{"formula": "C10H4Cl2N4Se4", "sg": "P21/c", "xc": "HSE06+D3", "conventional cell volume (Z = 2) [Å³]": 735.4}
{"formula": "CaInCrF6", "sg": "P312", "xc": "HSE06", "conventional cell volume [Å³]": 163.6, "number of atoms in the cell": 9}
{"formula": "PbLa2CuO6", "sg": "P21/c", "xc": "r2SCAN", "conventional cell volume (Z = 2) [Å³]": 275.4}
{"formula": "AgF4Sc", "sg": "No. 123", "xc": "PBEsol", "conventional cell volume (6 atoms) [Å³]": 75.04}
{"formula": "monoclinic gallium monotelluride", "xc": "optB86b-vdW", "conventional cell volume (24 atoms) [Å³]": 732.0}
{"formula": "S4SnZr", "sg": "No. 13", "xc": "r2SCAN+rVV10", "conventional cell volume [Å³]": 279.5, "number of formula units Z": 2}
{"formula": "Ca2MgS3", "sg": "No. 71", "xc": "PET-OMat-S+D3(BJ) (machine-learned potential)", "conventional cell volume [Å³]": 248.0, "number of atoms in the cell": 12, "volume per atom [Å³]": 20.67}
{"formula": "IrNiP", "sg": "No. 129", "xc": "r2SCAN", "conventional cell volume (Z = 2) [Å³]": 78.96}
{"formula": "Al5CoTaTi", "sg": "No. 123", "xc": "r2SCAN", "conventional cell volume (Z = 1) [Å³]": 119.2, "volume per atom [Å³]": 14.90}
{"formula": "Li2Lu2STe3", "sg": "No. 5", "xc": "MACE-MPA-0 (machine-learned potential)", "conventional cell volume (16 atoms) [Å³]": 526.5}
{"formula": "As2BGa2Sb", "sg": "No. 156", "xc": "PET-OMAD-S+D3(BJ) (machine-learned potential)", "conventional cell volume [Å³]": 122.5, "number of atoms in the cell": 6}
{"formula": "Ba3Ti3H2O7", "sg": "P4/mmm", "xc": "r2SCAN", "conventional cell volume [Å³]": 193.9, "number of atoms in the cell": 15}
{"formula": "zirconium monogermanide", "sg": "No. 225", "xc": "r2SCAN", "conventional cell volume [Å³]": 164.1, "number of formula units Z": 4, "volume per atom [Å³]": 20.51}
{"formula": "Mg5N2S2", "sg": "No. 46", "xc": "r2SCAN", "conventional cell volume (Z = 4) [Å³]": 556.9, "volume per atom [Å³]": 15.47}
{"formula": "CN2Ta2V", "sg": "No. 156", "xc": "PBEsol", "conventional cell volume [Å³]": 60.99, "number of atoms in the cell": 6}
{"formula": "InAl2NAs2", "sg": "I-4m2", "xc": "LDA", "conventional cell volume (Z = 2) [Å³]": 221.8, "volume per atom [Å³]": 18.49}
{"formula": "AgCuGe4Hf2", "sg": "No. 115", "xc": "PBEsol", "conventional cell volume [Å³]": 132.8, "number of atoms in the cell": 8, "volume per atom [Å³]": 16.61}
{"formula": "corrosive sublimate", "sg": "No. 62", "xc": "HSE06", "remark": "it relaxed far from the starting structure", "conventional cell volume [Å³]": 389.5, "number of atoms in the cell": 12}
{"formula": "CrO2Sn", "sg": "No. 194", "xc": "HISS", "conventional cell volume (8 atoms) [Å³]": 104.4}
{"formula": "Mn5Al8", "sg": "I-43m", "xc": "r2SCAN", "conventional cell volume (Z = 4) [Å³]": 738.4}
{"formula": "Cd2Hg2Se3Te", "sg": "No. 6", "xc": "PBEsol", "conventional cell volume [Å³]": 239.1, "number of formula units Z": 1, "volume per atom [Å³]": 29.89}
{"formula": "AlIn2N3", "sg": "No. 36", "xc": "PW91", "conventional cell volume [Å³]": 335.0, "number of atoms in the cell": 24, "volume per atom [Å³]": 13.96}
{"formula": "Al4GaPSb4", "sg": "No. 44", "xc": "r2SCAN", "conventional cell volume [Å³]": 547.9, "number of atoms in the cell": 20}
{"formula": "yttrium orthoborate", "sg": "No. 221", "xc": "r2SCAN", "conventional cell volume (5 atoms) [Å³]": 41.40}
{"formula": "AsGa6NP4", "sg": "No. 146", "xc": "PBEsol", "conventional cell volume (hexagonal axes, Z = 3) [Å³]": 672.4}
{"formula": "Sc2OsPd", "sg": "P4/mmm", "xc": "HSEsol", "conventional cell volume (4 atoms) [Å³]": 66.58}
{"formula": "AuRu", "sg": "No. 129", "xc": "PBEsol", "conventional cell volume [Å³]": 60.98, "number of formula units Z": 2}
{"formula": "Al3Ga2InN6", "sg": "No. 8", "xc": "LDA", "conventional cell volume [Å³]": 269.4, "number of formula units Z": 2, "volume per atom [Å³]": 11.22}
{"formula": "HfPtSi2", "sg": "No. 31", "xc": "r2SCAN", "conventional cell volume (8 atoms) [Å³]": 123.2}
{"formula": "HfSe4Sn", "sg": "No. 12", "xc": "r2SCAN+D3(BJ)", "conventional cell volume (12 atoms) [Å³]": 312.2}
{"formula": "FeSi-type AlPd", "xc": "EAM (force field)", "conventional cell volume (8 atoms) [Å³]": 128.7}
{"formula": "Hg2InLiS4", "sg": "No. 121", "xc": "r2SCAN+rVV10", "conventional cell volume (Z = 2) [Å³]": 383.4}